{"compound": "Ti3O3N2", "space_group": "Cm, No. 8", "system": "N self-interstitial (N_i)", "method": "r²SCAN with HSE06 band edges", "zero-phonon energy for hole capture at a centre of charge -1 [eV]": 1.68, "relaxation energy for hole capture in charge state -1 [eV]": 0.85, "mean energy of the phonons coupled to hole capture by a centre of charge -1 [meV]": 65, "lower-bound Huang-Rhys factor for capture of a hole by the defect with charge -1": 13.1, "classical energy barrier for hole capture by multiphonon emission at charge -1 [eV]": 0.20, "Eem (radiative h⁺ capture, initial charge -1) [eV]": 0.82}
{"compound": "Zr2MnCu", "space_group": "P4/mmm, No. 123", "method": "r²SCAN", "atomic volume [A^3/atom]": 18.1}
{"compound": "C6H8O4Zn", "space_group": "P2/c, No. 13", "method": "r²SCAN+rVV10", "ΔE(VB1–VB2) [eV]": 0.00}
{"compound": "Ru2WO6", "space_group": "P-421m, No. 113", "method": "r²SCAN", "atomic volume [A^3/atom]": 10.8}
{"compound": "Rb2RhAgH6", "space_group": "P-3m1, No. 164", "method": "r²SCAN", "shortest Rh–H distance [Å]": 1.67, "shortest Ag–H distance [Å]": 2.19, "shortest Rb–H distance [Å]": 3.01}
{"compound": "InGa4P2N2Sb", "space_group": "Cm, No. 8", "system": "under 5 GPa", "method": "BLYP", "near-Fermi-level density of states (DOS, window half-width ≈ 0.2 eV) [states/eV per atom]": 0.109}
{"compound": "Ti4HgGaN2", "space_group": "P-6m2, No. 187", "method": "r²SCAN", "atomic volume [A^3/atom]": 13.5}
{"compound": "LaIr2/BP (001) Schottky junction", "method": "r²SCAN", "interfacial energy [J/m²]": 0.46}
{"compound": "rhenium ditelluride", "space_group": "P-1, No. 2", "method": "r²SCAN+rVV10", "hole mass 14° off [01−1] [m0]": 0.41, "hole band mass in a direction inclined at 14° to [100] [m0]": 0.84, "hole mass 24° off [1−1−1] [m0]": 1.4}
{"compound": "Nb2Co2Ga", "space_group": "P4/mbm", "method": "a learned potential, on a structure that the potential relaxed and DFT didn't", "volume of the MLFF-optimized structure without DFT optimization [A^3/atom]": 14.24, "formation energy from a machine-learning potential on its own relaxed structure without DFT relaxation [eV per atom]": -0.208, "MLIP energy above competing phases (MLIP-relaxed structure, no DFT relaxation) [meV/atom]": 90}
{"compound": "CaNi2Si(10-10) surface", "space_group": "P63/mmc, No. 194", "system": "terminated by half a layer of CaNi2, with 2 Si beneath", "method": "r²SCAN", "WF [eV]": 3.59}
{"compound": "MgZr(SO4)3", "space_group": "R3c, No. 161", "method": "r²SCAN", "remark": "has imaginary modes", "largest imaginary phonon frequency [cm⁻¹]": -26, "ω_max [cm⁻¹]": 1378}